## CsPdCl3 (Ibam)
HSE06+SOC results
calculated widest gap near the Fermi level: 3.152 eV
calculated gap between filled and empty levels: 3.152 eV

## BiSeI (bismuth selenoiodide) (P2$_1$/m), point defect Sn$_{\mathrm{Bi}}$, 25% Sn
HSE06+D3(BJ) results
calculated widest gap near the Fermi level: 0.903 eV
calculated gap between filled and empty levels: 0.000 eV
measured: undoped BiSeI (SbSI type, Pnma): band gap = 1.32 eV